Computed values

Crystal; Space group; Theory; Result
Y2VRu3; P63/mmc; r2SCAN meta-GGA; "superconducting energy gap 0.99 meV; spread in the pairing gap Δ 100 %; superconducting London penetration depth 100 nm; SC coherence length (ξ) 33 nm; phonon-enhanced Sommerfeld coefficient 15 mJ/(K² mol of formula units); sum of the spin-up and spin-down DOS at the Fermi energy 0.58 per eV per atom"
Y-Pd-Sn compound YPd2Sn; Fm-3m; r2SCAN meta-GGA; "superconducting energy gap 1.2 meV; spread in the pairing gap Δ 51 %; superconducting London penetration depth 74 nm; SC coherence length (ξ) 33 nm; phonon-enhanced Sommerfeld coefficient 12 mJ/(K² mol of formula units); sum of the spin-up and spin-down DOS at the Fermi energy 0.45 per eV per atom"
lanthanum yttrium oxide La2YO3; P-3m1; r2SCAN meta-GGA; "superconducting energy gap 1.6 meV; spread in the pairing gap Δ 32 %; superconducting London penetration depth 58 nm; SC coherence length (ξ) 35 nm; phonon-enhanced Sommerfeld coefficient 13 mJ/(K² mol of formula units); sum of the spin-up and spin-down DOS at the Fermi energy 0.48 per eV per atom"
Ti3GeO; Cmcm; r2SCAN meta-GGA; "superconducting energy gap 0.15 meV; spread in the pairing gap Δ 72 %; superconducting London penetration depth 81 nm; SC coherence length (ξ) 290 nm; phonon-enhanced Sommerfeld coefficient 8.2 mJ/(K² mol of formula units); sum of the spin-up and spin-down DOS at the Fermi energy 0.48 per eV per atom"
MgIr2; P63/mmc; PBEsol + SOC; "superconducting energy gap 0.20 meV; spread in the pairing gap Δ 35 %; superconducting London penetration depth 68 nm; SC coherence length (ξ) 230 nm; phonon-enhanced Sommerfeld coefficient 7.7 mJ/(K² mol of formula units); sum of the spin-up and spin-down DOS at the Fermi energy 0.71 per eV per atom"
hexagonal YPdAl; P-62m; r2SCAN meta-GGA; "superconducting energy gap 0.16 meV; spread in the pairing gap Δ 55 %; superconducting London penetration depth 57 nm; SC coherence length (ξ) 400 nm; phonon-enhanced Sommerfeld coefficient 7.2 mJ/(K² mol of formula units); sum of the spin-up and spin-down DOS at the Fermi energy 0.68 per eV per atom"
hafnium zirconium nitride HfZr3N; Pm-3m; r2SCAN meta-GGA; "superconducting energy gap 0.23 meV; spread in the pairing gap Δ 63 %; superconducting London penetration depth 56 nm; SC coherence length (ξ) 240 nm; phonon-enhanced Sommerfeld coefficient 16 mJ/(K² mol of formula units); sum of the spin-up and spin-down DOS at the Fermi energy 0.89 per eV per atom"
lanthanum nickel germanide LaNiGe2; Cmcm; r2SCAN meta-GGA; "superconducting energy gap 0.046 meV; superconducting London penetration depth 55 nm; SC coherence length (ξ) 1800 nm; phonon-enhanced Sommerfeld coefficient 6.0 mJ/(K² mol of formula units); sum of the spin-up and spin-down DOS at the Fermi energy 0.45 per eV per atom; plasma energy ħω_p 4.3 eV"
MoIr3; P63/mmc; PBEsol + SOC; "superconducting energy gap 0.028 meV; superconducting London penetration depth 45 nm; SC coherence length (ξ) 2700 nm; phonon-enhanced Sommerfeld coefficient 7.5 mJ/(K² mol of formula units); sum of the spin-up and spin-down DOS at the Fermi energy 0.58 per eV per atom; plasma energy ħω_p 5.1 eV"
Hf-Zr compound HfZr5; P6/mmm; PBEsol + SOC; "superconducting energy gap 0.12 meV; superconducting London penetration depth 61 nm; SC coherence length (ξ) 500 nm; phonon-enhanced Sommerfeld coefficient 15 mJ/(K² mol of formula units); sum of the spin-up and spin-down DOS at the Fermi energy 0.74 per eV per atom; plasma energy ħω_p 3.9 eV"